Computed values

MnFe5Ni6 (Cmmm); r2SCAN; mean Mn Bader volume 10.5 Å3; mean Fe Bader volume 10.8 Å3; mean Ni Bader volume 12.0 Å3
Hf4Ni15Ga (P4/mmm); r2SCAN; mean Hf Bader volume 11.9 Å3; mean Ni Bader volume 12.4 Å3; mean Ga Bader volume 11.2 Å3
Rb4NaZn3F12 (Im-3m); r2SCAN; mean Rb Bader volume 22.3 Å3; mean Na Bader volume 7.7 Å3; mean Zn Bader volume 8.1 Å3; mean F Bader volume 13.8 Å3
EuCuTeO6 (P-31c); r2SCAN; mean Eu Bader volume 15.8 Å3; mean Cu Bader volume 7.5 Å3; mean Te Bader volume 8.4 Å3; mean O Bader volume 13.6 Å3
T′-La2CuO4 (I4/mmm); r2SCAN; mean La Bader volume 17.8 Å3; mean Cu Bader volume 12.5 Å3; mean O Bader volume 13.1 Å3
YNi4Au3O12 (Im-3); r2SCAN+U; mean Y Bader volume 11.7 Å3; mean Ni Bader volume 7.5 Å3; mean Au Bader volume 14.7 Å3; mean O Bader volume 9.9 Å3
Tl2Cr2SnSe6 (C2/m); r2SCAN+rVV10; mean Tl Bader volume 30.7 Å3; mean Cr Bader volume 10.8 Å3; mean Sn Bader volume 16.7 Å3; mean Se Bader volume 29.8 Å3
K8Rh3O8 (C2/m); r2SCAN; mean K Bader volume 20.9 Å3; mean Rh Bader volume 28.0 Å3; mean O Bader volume 17.9 Å3
Ba6La2Al4O15 (P2/c); r2SCAN; mean Ba Bader volume 24.1 Å3; mean La Bader volume 17.9 Å3; mean Al Bader volume 3.6 Å3; mean O Bader volume 16.9 Å3
NiFe2Te2 (Ibam); r2SCAN+rVV10; mean Ni Bader volume 11.7 Å3; mean Fe Bader volume 12.4 Å3; mean Te Bader volume 32.2 Å3
TaW4Ge2Si8 (I4/mmm); r2SCAN; mean Ta Bader volume 13.9 Å3; mean W Bader volume 15.4 Å3; mean Ge Bader volume 15.1 Å3; mean Si Bader volume 12.9 Å3
C14H14MoO6 (P-1); r2SCAN+rVV10; mean Mo Bader volume 13.2 Å3; mean H Bader volume 6.0 Å3; mean C Bader volume 9.3 Å3; mean O Bader volume 17.6 Å3